Calculated properties

Task: estimate the r2SCAN result for ZrCo4Sn [F-43m].
Answer: cell volume V 334.1 Å³ and number of atoms in the cell 24

Q: What does r2SCAN give for K2NaAlF6 [Fm-3m]?
A: The volume of the conventional unit cell (Z = 4) is 528.3 Å³.

Task: estimate the PBEsol result for Ge3SSe2 [I4/mmm].
Answer: volume of the conventional unit cell (12 atoms) 248.7 Å³ and volume per atom 20.72 Å³

Q: What does PBEsol give for Mg3Sc4 [Fmmm]?
A: The volume of the unit cell is 647.4 Å³ and the number of formula units Z is 4.

Task: estimate the r2SCAN result for Al3InP3Sb [Pmm2].
Answer: conventional cell volume 190.4 Å³ and number of formula units Z 1

Task: estimate the r²SCAN+rVV10 result for scheelite-type AgTcO4.
Answer: unit cell volume 314.9 Å³ and number of formula units Z 4

Task: estimate the MACE-MPA-0 (machine-learned potential) result for Zr2CrAg [P4/mmm] (remark: doubtful: it relaxed to a cell whose proportions differ from the given one's by over 8%).
Answer: volume of the unit cell 75.30 Å³, number of atoms in the cell 4 and volume per atom 18.82 Å³

Q: What does HSE12s give for Mg2TiGeSe6 [R3]?
A: The volume of the conventional unit cell (hexagonal axes) is 669.5 Å³, the number of atoms in the cell is 30 and the volume per atom is 22.32 Å³.

Q: What does r2SCAN give for SrRuPb2O6 [R-3]?
A: The volume of the unit cell (hexagonal axes) is 443.6 Å³ and the number of formula units Z is 3.

Q: What does EAM (force field) give for Co10Ni5Pt [Immm]?
A: The unit cell volume is 358.3 Å³ and the number of formula units Z is 2.

Task: estimate the PBEsol result for BeHgZn2Te4 [I-4].
Answer: conventional cell volume 443.7 Å³, number of formula units Z 2 and volume per atom 27.73 Å³

Q: What does PBE give for CdZnO2 [P3m1]?
A: The unit cell volume is 174.1 Å³ and the number of formula units Z is 3.

Task: estimate the MACE-MPA-0 (machine-learned potential) result for Nb4CN3 [Pmm2].
Answer: unit cell volume (8 atoms) 88.76 Å³

Q: What does LDA give for C52H46O4 [P-1]?
A: The unit cell volume (Z = 1) is 860.2 Å³.

Q: What does r²SCAN+rVV10 give for Te2S3 [P21]?
A: The cell volume is 2396 Å³ and the number of atoms in the cell is 80.

Task: estimate the PBEsol result for CaMg5Se6 [C2/m].
Answer: cell volume V (Z = 2) 505.9 Å³ and volume per atom 21.08 Å³